First-principles data

- AlHg2AgS4 (space group Pmn21): HSE06 net magnetic moment 0.00 μB/formula unit
- Zr3Tl2N2 (space group R-3m): r2SCAN net magnetic moment 0.00 μB/formula unit